Calculated properties

Within HSE06+D3, SbO₂(CH₄N₂)(CH₅PO₃N₂)₃(OH) [P1, triclinic] is found to have a volume of the unit cell (Z = 1) of 443.0 Å³ and a volume per atom of 9.230 Å³. Ag₃MnF₇ [Cm, monoclinic] was studied in PBEsol, where its volume of the unit cell equals 303.0 Å³ and its number of atoms in the cell equals 22.